Calculated properties

Q: What does MACE-MPA-0 (machine-learned potential) give for Sc4MgAg (space group P4/mmm)?
A: The unit cell volume (6 atoms) is 138.4 Å³.

Q: What does PBEsol+D3(BJ) give for Ba₂STe (space group P4/mmm, No. 123)?
A: The volume of the conventional unit cell is 143.9 Å³, the number of atoms in the cell is 4 and the volume per atom is 35.98 Å³.

Task: estimate the HSEsol result for Al₈In₃LaSb₁₂ (space group P1, No. 1).
Answer: volume of the unit cell 729.6 Å³, number of atoms in the cell 24 and volume per atom 30.40 Å³

Q: What does r2SCAN meta-GGA give for Pd₆TaCa (space group P4/mmm, No. 123)?
A: The conventional cell volume is 128.6 Å³, the number of formula units Z is 1 and the volume per atom is 16.08 Å³.

Task: estimate the WC result for OsCs₂O₂F₄ (space group C2/m, No. 12).
Answer: volume of the unit cell (18 atoms) 326.3 Å³ and volume per atom 18.13 Å³

Q: What does PET-OMAD-S (machine-learned potential) give for La5In3 (space group P63/mcm) (remark: doubtful: it relaxed to a cell whose proportions differ from the given one's by over 8%)?
A: The unit cell volume is 507.2 Å³ and the number of formula units Z is 2.

Task: estimate the r2SCAN meta-GGA result for Be₃AuPd₂ (space group P3̄m1, No. 164).
Answer: volume of the conventional unit cell 70.08 Å³ and number of atoms in the cell 6

Task: estimate the BEEF-vdW result for Lu₄SnC₂Bi (space group P6̄m2, No. 187).
Answer: unit-cell volume (Z = 1) 170.2 Å³ and volume per atom 21.27 Å³

Task: estimate the HSE06 hybrid DFT result for BaLi₂GeTe₄ (space group I4̄2m, No. 121).
Answer: cell volume (Z = 2) 515.4 Å³ and volume per atom 32.21 Å³

Task: estimate the r2SCAN meta-GGA result for scandium monotelluride (space group P6₃/mmc, No. 194).
Answer: cell volume V (Z = 4) 203.1 Å³

Q: What does DFT (PBEsol) give for Ti3Nb (space group Cmcm)?
A: The cell volume is 269.5 Å³, the number of atoms in the cell is 16 and the volume per atom is 16.84 Å³.

Q: What does DFT (PBEsol) give for BeZnTe2 (space group P-4m2)?
A: The conventional cell volume is 99.75 Å³, the number of formula units Z is 1 and the volume per atom is 24.94 Å³.

Q: What does DFT (PBE) give for lead iodide (space group I4/mcm, No. 140)?
A: The cell volume V is 467.4 Å³ and the number of formula units Z is 4.

Task: estimate the r2SCAN meta-GGA result for NbTaSr₂F₁₄ (space group Pm, No. 6).
Answer: unit cell volume 235.6 Å³, number of formula units Z 1 and volume per atom 13.09 Å³

Task: estimate the PW91 result for AlInAs₂ (space group P6̄m2, No. 187).
Answer: volume of the conventional unit cell 104.4 Å³, number of formula units Z 1 and volume per atom 26.11 Å³

Q: What does DFT (PBE) give for AlCoGd₂O₆ (space group P2₁/c, No. 14)?
A: The unit cell volume is 213.6 Å³ and the number of formula units Z is 2.